Calculated properties

Ba2O9Rb14 [P-3, no. 147]
functional: hybrid DFT (HSE06)
calculated bandgap energy: 2.55 eV

AsAuBa2 [Fm-3m, no. 225]
functional: DFT (PBEsol)
calculated bandgap energy: 0.48 eV

AsAuCa2 [P21/m, no. 11]
functional: DFT (r2SCAN)
calculated bandgap energy: 0.80 eV

Ge3Se4Sr [Pm, no. 6]
functional: hybrid DFT (HSE06)
calculated bandgap energy: 0.89 eV

Na6Sn2Zn [C2/m, no. 12]
functional: hybrid DFT (HSE06)
calculated bandgap energy: 0.17 eV

HgTe (mercury telluride) [F-43m, no. 216], -4.5% biaxial strain in (001), no Poisson relaxation
functional: DFT (r2SCAN)
calculated bandgap energy: 0.00 eV
measured: unstrained HgTe (zincblende, F-43m): band gap = 0.0 eV (298 K, zero-gap, direct)

Al2PuSi2 [Imma, no. 74]
functional: DFT (r2SCAN)
calculated bandgap energy: 0.00 eV

CdF4Na4O [P4/nmm, no. 129]
functional: hybrid DFT (HSE06)
calculated bandgap energy: 1.90 eV